Computed values

According to r²SCAN with HSE06 band edges, a vacant O site (Va_O) in brownmillerite dicalcium aluminate (Wyckoff site 8c, atomic coordinates 0.01, 0.75, 0.24) (remark: further charges may be stable) has a (+/2+) CTL above the VBM of 2.94 eV, a (+/2+) CTL below the CBM of 2.36 eV, a (0/+) CTL above the VBM of 3.75 eV and a (0/+) CTL below the CBM of 1.55 eV.
At the DFT (r2SCAN) level, interstitial Cu in amorphous SrTiO3 (mean over sites) (remark: the same calculation in HSE06 failed its lab check; a learned potential made the glass) shows a (2+/3+) CTL above the VBM of 0.23 eV, a (+/2+) CTL above the VBM of 1.24 eV, a (0/+) CTL above the VBM of 3.32 eV, a (-/0) CTL above the VBM of 3.41 eV and a (-/+) CTL above the VBM of 3.36 eV.
At the r²SCAN with HSE06 band edges level, Sn on the Zn site (Sn_Zn) in Zn₂Sn₂As₃N (C2) (remark: further charges may be stable) shows a (+/2+) CTL above the VBM of 0.27 eV, a (+/2+) CTL below the CBM of 0.01 eV, a (0/+) CTL above the VBM of 0.28 eV and a (0/+) CTL below the CBM of 0.00 eV.
According to r²SCAN with HSE06 band edges, Si on Sn's site in SrSnSi3O9 (P-6c2) has a (0/+) CTL above the VBM of 1.15 eV and a (0/+) CTL below the CBM of 4.58 eV.
According to hybrid DFT (HSE06), a vacant Te site (Va_Te) in Be₂TeSe (I-42d) has a (+/2+) CTL above the VBM of 1.57 eV, a (+/2+) CTL below the CBM of 1.38 eV, a (0/+) CTL above the VBM of 1.72 eV, a (0/+) CTL below the CBM of 1.23 eV, a (2-/0) CTL above the VBM of 2.44 eV and a (2-/0) CTL below the CBM of 0.51 eV.
At the DD-RSH-CAM level, Li substituting for Sr (Li_Sr) in BaSrZn₂O₂Se₂ (P3m1) (remark: further charges may be stable) shows a (-/0) CTL above the VBM of 1.46 eV and a (-/0) CTL below the CBM of 2.55 eV.
At the r²SCAN with HSE06 band edges level, a vacant Zn site (Va_Zn) in Zn₂TeS (Cm) (site 2a: 0.23 0 0.75) shows a (2-/-) CTL above the VBM of 0.70 eV and a (2-/-) CTL below the CBM of 1.41 eV.
At the hybrid DFT (HSE06) level, Se on the Cd site (Se_Cd) in HgCd₃Se₄ (P-43m) shows a (+/2+) CTL above the VBM of 0.27 eV, a (+/2+) CTL below the CBM of 0.80 eV, a (0/+) CTL above the VBM of 0.43 eV and a (0/+) CTL below the CBM of 0.64 eV.